First-principles data

With r²SCAN, we obtain for DyCu4Hg [F-43m] a cell volume (Z = 4) of 362.9 Å³.